| Crystal | Space group | Functional | Result |
|---|---|---|---|
| NiAlCr4S8 | F-43m, No. 216 | r2SCAN | average on-site IFC (Ni) 114 N/m; average on-site IFC (Al) 181 N/m; average on-site IFC (Cr) 190 N/m; average on-site IFC (S) 165 N/m |
| karrooite (MgTi2O5) | Cmcm | r2SCAN | average on-site IFC (Mg) 173 N/m; average on-site IFC (Ti) 376 N/m; average on-site IFC (O) 226 N/m |
| CaUO4 | R-3m | r2SCAN | average on-site IFC (Ca) 119 N/m; average on-site IFC (U) 551 N/m; average on-site IFC (O) 183 N/m |
| CsHoCoSe3 | Cmcm, No. 63 | r2SCAN+rVV10 | average on-site IFC (Cs) 30 N/m; average on-site IFC (Ho) 122 N/m; average on-site IFC (Co) 119 N/m; average on-site IFC (Se) 105 N/m |
| BaCaSn | P4/nmm, No. 129 | r2SCAN | average on-site IFC (Ba) 37 N/m; average on-site IFC (Ca) 63 N/m; average on-site IFC (Sn) 60 N/m |
| gallium oxychloride (GaOCl) | Pmmn, No. 59 | r2SCAN+rVV10 | average on-site IFC (Ga) 240 N/m; average on-site IFC (O) 235 N/m; average on-site IFC (Cl) 103 N/m |
| AgCuF4 | P2_1/c, No. 14 | r2SCAN | average on-site IFC (Ag) 187 N/m; average on-site IFC (Cu) 252 N/m; average on-site IFC (F) 100 N/m |
| CaZnSi2N4 | I-4 | r2SCAN | average on-site IFC (Ca) 184 N/m; average on-site IFC (Zn) 105 N/m; average on-site IFC (Si) 540 N/m; average on-site IFC (N) 345 N/m |
| gamma-cobalt orthosilicate | - | r2SCAN+U | average on-site IFC (Co) 190 N/m; average on-site IFC (Si) 626 N/m; average on-site IFC (O) 267 N/m |
| Sr2PdF6 | Cmce | r2SCAN | average on-site IFC (Sr) 127 N/m; average on-site IFC (Pd) 373 N/m; average on-site IFC (F) 101 N/m |
| SrCoRuO6 | P312, No. 149 | r2SCAN+U | average on-site IFC (Sr) 81 N/m; average on-site IFC (Co) 486 N/m; average on-site IFC (Ru) 623 N/m; average on-site IFC (O) 222 N/m |
| orthorhombic Eu2TiO5 | - | r2SCAN | average on-site IFC (Eu) 204 N/m; average on-site IFC (Ti) 453 N/m; average on-site IFC (O) 178 N/m |
| GdBi2O4Br | P4/mmm, No. 123 | r2SCAN | average on-site IFC (Gd) 188 N/m; average on-site IFC (Bi) 205 N/m; average on-site IFC (O) 149 N/m; average on-site IFC (Br) 34 N/m |
| scandium vanadate (ScVO4) | Cmcm, No. 63 | r2SCAN | average on-site IFC (Sc) 209 N/m; average on-site IFC (V) 797 N/m; average on-site IFC (O) 245 N/m |
| BiCuNiS3 | P2_12_12_1, No. 19 | r2SCAN | average on-site IFC (Bi) 101 N/m; average on-site IFC (Cu) 76 N/m; average on-site IFC (Ni) 167 N/m; average on-site IFC (S) 149 N/m |
| LaAg2Si2 | I4/mmm, No. 139 | r2SCAN | average on-site IFC (La) 102 N/m; average on-site IFC (Ag) 74 N/m; average on-site IFC (Si) 127 N/m |
| Ba2CoTiO6 | C2/m, No. 12 | r2SCAN+U | average on-site IFC (Ba) 97 N/m; average on-site IFC (Co) 344 N/m; average on-site IFC (Ti) 358 N/m; average on-site IFC (O) 167 N/m |
| copper magnesium tin selenide (Cu2MgSnSe4) | I-42m, No. 121 | r2SCAN | average on-site IFC (Cu) 58 N/m; average on-site IFC (Mg) 91 N/m; average on-site IFC (Sn) 175 N/m; average on-site IFC (Se) 123 N/m |
| BiCu3S4 | I-42m, No. 121 | r2SCAN | average on-site IFC (Bi) 138 N/m; average on-site IFC (Cu) 75 N/m; average on-site IFC (S) 115 N/m |
| ScPSe2S2 | P-1, No. 2 | r2SCAN+rVV10 | average on-site IFC (Sc) 123 N/m; average on-site IFC (P) 335 N/m; average on-site IFC (Se) 129 N/m; average on-site IFC (S) 155 N/m |
| L12 Pt3Ag | Pm-3m | r2SCAN | average on-site IFC (Pt) 154 N/m; average on-site IFC (Ag) 168 N/m |
| Ca4Bi2O9 | P-3c1, No. 165 | r2SCAN | average on-site IFC (Ca) 140 N/m; average on-site IFC (Bi) 444 N/m; average on-site IFC (O) 159 N/m |
| TiCrP | P-62m, No. 189 | r2SCAN | average on-site IFC (Ti) 173 N/m; average on-site IFC (Cr) 246 N/m; average on-site IFC (P) 247 N/m |
| CdZnGe2As4 | I-4, No. 82 | r2SCAN | average on-site IFC (Cd) 102 N/m; average on-site IFC (Zn) 92 N/m; average on-site IFC (Ge) 179 N/m; average on-site IFC (As) 161 N/m |